DFT results

With r2SCAN+U, we obtain for rhombohedral ZnTiMoP3O12 (#161) a 3d-projected electron count per Zn site in the occupied bands of 10, a VBM-referenced center of mass of the occupied Zn 3d partial DOS of -6.34 eV, a 3d-projected electron count per Ti site in the occupied bands of 1.9, a VBM-referenced center of mass of the occupied Ti 3d partial DOS of -5.63 eV, a 4d-projected electron count per Mo site in the occupied bands of 4.0 and a VBM-referenced center of mass of the occupied Mo 4d partial DOS of -2.82 eV.
With DFT (r2SCAN), we obtain for orthorhombic WZr3N6 (#36) a 4d-projected electron count per Zr site in the occupied bands of 2.0, a VBM-referenced center of mass of the occupied Zr 4d partial DOS of -3.04 eV, a 5d-projected electron count per W site in the occupied bands of 3.5, a VBM-referenced center of mass of the occupied W 5d partial DOS of -4.11 eV, a 2p-projected electron count per N site in the occupied bands of 4.1 and a VBM-referenced center of mass of the occupied N 2p partial DOS of -2.60 eV.
Calculations on rhombohedral Zn16RhY2 (#160) with DFT (r2SCAN) yield a 4d-projected electron count per Y site in the occupied bands of 2.9, an occupied Y 4d band centre relative to EF of -2.12 eV, a 4d-projected electron count per Rh site in the occupied bands of 8.8, an occupied Rh 4d band centre relative to EF of -2.22 eV, a 3d-projected electron count per Zn site in the occupied bands of 10 and an occupied Zn 3d band centre relative to EF of -7.70 eV.
With DFT (r2SCAN), we obtain for tetragonal SnZn4Pt15 (#123) a 5p-projected electron count per Sn site in the occupied bands of 2.5 and an occupied Sn 5p band centre relative to EF of -5.24 eV.
Calculations on tetragonal Zn7IrCa2 (#115) with DFT (r2SCAN) yield a 5d-projected electron count per Ir site in the occupied bands of 8.6, an occupied Ir 5d band centre relative to EF of -2.29 eV, a 3d-projected electron count per Zn site in the occupied bands of 10 and an occupied Zn 3d band centre relative to EF of -7.47 eV.
With r2SCAN+U, we obtain for cubic Np3CaK4O12 (#229) a 3p-projected electron count per K site in the occupied bands of 6.0, a VBM-referenced center of mass of the occupied K 3p partial DOS of -11.73 eV, a 6d-projected electron count per Np site in the occupied bands of 1.7, a VBM-referenced center of mass of the occupied Np 6d partial DOS of -2.98 eV, a 5f-projected electron count per Np site in the occupied bands of 3.6 and a VBM-referenced center of mass of the occupied Np 5f partial DOS of -1.25 eV.
With r2SCAN+rVV10, we obtain for triclinic AlInHgTe2Se2 (#1) a 5s-projected electron count per Te site in the occupied bands of 1.7, a VBM-referenced center of mass of the occupied Te 5s partial DOS of -10.77 eV, a 5p-projected electron count per Te site in the occupied bands of 4.4, a VBM-referenced center of mass of the occupied Te 5p partial DOS of -2.15 eV, a 4p-projected electron count per Se site in the occupied bands of 4.7 and a VBM-referenced center of mass of the occupied Se 4p partial DOS of -2.59 eV.
With r2SCAN+rVV10, we obtain for orthorhombic C6H4N2S2 (#19) a 3p-projected electron count per S site in the occupied bands of 3.8 and a VBM-referenced center of mass of the occupied S 3p partial DOS of -3.79 eV.
Calculations on monoclinic Y3CaSb4 (#13) with r2SCAN+rVV10 yield a 4d-projected electron count per Y site in the occupied bands of 2.0, a 5s-projected electron count per Sb site in the occupied bands of 1.6, an occupied Sb 5s band centre relative to EF of -8.41 eV, a 5p-projected electron count per Sb site in the occupied bands of 4.1 and an occupied Sb 5p band centre relative to EF of -1.50 eV.
Calculations on triclinic C17H13F4NOS (#2) with r2SCAN+rVV10 yield a 2p-projected electron count per N site in the occupied bands of 3.2, a VBM-referenced center of mass of the occupied N 2p partial DOS of -5.18 eV, a 3p-projected electron count per S site in the occupied bands of 3.9, a VBM-referenced center of mass of the occupied S 3p partial DOS of -3.01 eV, a 2p-projected electron count per F site in the occupied bands of 5.1 and a VBM-referenced center of mass of the occupied F 2p partial DOS of -6.58 eV.
With DFT (r2SCAN), we obtain for orthorhombic In2ZnSc2 (#38) a 5p-projected electron count per In site in the occupied bands of 2.7 and an occupied In 5p band centre relative to EF of -2.68 eV.
With DFT (r2SCAN), we obtain for Cs2Sb3O(PO4)3 (P-1) a 5p-projected electron count per Cs site in the occupied bands of 6.0, a VBM-referenced center of mass of the occupied Cs 5p partial DOS of -6.56 eV, a 5s-projected electron count per Sb site in the occupied bands of 1.6, a VBM-referenced center of mass of the occupied Sb 5s partial DOS of -5.87 eV, a 5p-projected electron count per Sb site in the occupied bands of 1.5 and a VBM-referenced center of mass of the occupied Sb 5p partial DOS of -3.96 eV.
With r2SCAN+rVV10, we obtain for rhombohedral disodium tin hexahydroxide (#148) a 1s-projected electron count per H site in the occupied bands of 0.3 and a VBM-referenced center of mass of the occupied H 1s partial DOS of -4.86 eV.
With DFT (r2SCAN), we obtain for monoclinic BiPtCa4 (#15) a 5d-projected electron count per Pt site in the occupied bands of 9.5, an occupied Pt 5d band centre relative to EF of -3.22 eV, a 6s-projected electron count per Bi site in the occupied bands of 1.9, an occupied Bi 6s band centre relative to EF of -11.07 eV, a 6p-projected electron count per Bi site in the occupied bands of 4.9 and an occupied Bi 6p band centre relative to EF of -2.54 eV.
Calculations on orthorhombic Rb2As2P (#69) with r2SCAN+rVV10 yield a 4p-projected electron count per Rb site in the occupied bands of 6.0, a VBM-referenced center of mass of the occupied Rb 4p partial DOS of -11.99 eV, a 4s-projected electron count per As site in the occupied bands of 1.7, a VBM-referenced center of mass of the occupied As 4s partial DOS of -10.83 eV, a 4p-projected electron count per As site in the occupied bands of 3.7 and a VBM-referenced center of mass of the occupied As 4p partial DOS of -2.98 eV.
Calculations on Li2PuCl6 (P42/mnm) with r2SCAN+U yield a 6d-projected electron count per Pu site in the occupied bands of 2.2, a 5f-projected electron count per Pu site in the occupied bands of 4.8, a VBM-referenced center of mass of the occupied Pu 5f partial DOS of -1.65 eV, a 3p-projected electron count per Cl site in the occupied bands of 5.4 and a VBM-referenced center of mass of the occupied Cl 3p partial DOS of -1.48 eV.
Calculations on orthorhombic ZrAuTe2 (#38) with r2SCAN+rVV10 yield a 5d-projected electron count per Au site in the occupied bands of 9.5, an occupied Au 5d band centre relative to EF of -5.13 eV, a 4d-projected electron count per Zr site in the occupied bands of 3.0, an occupied Zr 4d band centre relative to EF of -3.09 eV, a 5s-projected electron count per Te site in the occupied bands of 1.8 and an occupied Te 5s band centre relative to EF of -12.23 eV.
With DFT (r2SCAN), we obtain for orthorhombic MgY3N (#65) a 4d-projected electron count per Y site in the occupied bands of 2.0, an occupied Y 4d band centre relative to EF of -1.44 eV, a 2p-projected electron count per N site in the occupied bands of 4.2 and an occupied N 2p band centre relative to EF of -3.67 eV.
Calculations on monoclinic ZnIrB (#11) with DFT (r2SCAN) yield a 5d-projected electron count per Ir site in the occupied bands of 8.0, an occupied Ir 5d band centre relative to EF of -3.83 eV, a 3d-projected electron count per Zn site in the occupied bands of 10, an occupied Zn 3d band centre relative to EF of -7.38 eV, a 2p-projected electron count per B site in the occupied bands of 2.6 and an occupied B 2p band centre relative to EF of -5.30 eV.
Calculations on tetragonal Ag6YGe2 (#123) with DFT (r2SCAN) yield a 4d-projected electron count per Y site in the occupied bands of 2.1, an occupied Y 4d band centre relative to EF of -2.53 eV, a 4d-projected electron count per Ag site in the occupied bands of 9.8, an occupied Ag 4d band centre relative to EF of -4.92 eV, a 4s-projected electron count per Ge site in the occupied bands of 1.4 and an occupied Ge 4s band centre relative to EF of -9.05 eV.
With r2SCAN+rVV10, we obtain for rhombohedral Bi6AgPt (#148) a 5d-projected electron count per Pt site in the occupied bands of 9.0, an occupied Pt 5d band centre relative to EF of -3.52 eV, a 4d-projected electron count per Ag site in the occupied bands of 9.8, an occupied Ag 4d band centre relative to EF of -5.22 eV, a 6s-projected electron count per Bi site in the occupied bands of 1.9 and an occupied Bi 6s band centre relative to EF of -10.91 eV.
Calculations on monoclinic AuSbS3 (#14) with r2SCAN+rVV10 yield a 5d-projected electron count per Au site in the occupied bands of 9.1, a VBM-referenced center of mass of the occupied Au 5d partial DOS of -4.42 eV, a 5s-projected electron count per Sb site in the occupied bands of 1.8, a VBM-referenced center of mass of the occupied Sb 5s partial DOS of -8.13 eV, a 5p-projected electron count per Sb site in the occupied bands of 2.4 and a 3p-projected electron count per S site in the occupied bands of 4.6.
Calculations on Li6CoCl8 (Fm-3m) with r2SCAN+U yield a 3d-projected electron count per Co site in the occupied bands of 7.2, a VBM-referenced center of mass of the occupied Co 3d partial DOS of -2.78 eV, a 3p-projected electron count per Cl site in the occupied bands of 5.7 and a VBM-referenced center of mass of the occupied Cl 3p partial DOS of -1.90 eV.
Calculations on Rb2BaCdBr6 (P21/c) with r2SCAN+rVV10 yield a 4p-projected electron count per Rb site in the occupied bands of 6.0, a VBM-referenced center of mass of the occupied Rb 4p partial DOS of -8.79 eV, a 5p-projected electron count per Ba site in the occupied bands of 6.0, a VBM-referenced center of mass of the occupied Ba 5p partial DOS of -10.90 eV, a 4d-projected electron count per Cd site in the occupied bands of 10 and a VBM-referenced center of mass of the occupied Cd 4d partial DOS of -6.66 eV.